[r²SCAN+U] monoclinic Ni3Li2O5 (space group C2/m, No. 12) (remark: the magnetic order is undecided): magnetic moment = 2.0 μB/formula unit
[r²SCAN] L12 Ni3Fe (space group Pm-3m, No. 221): total spin moment = 5.31 μB/formula unit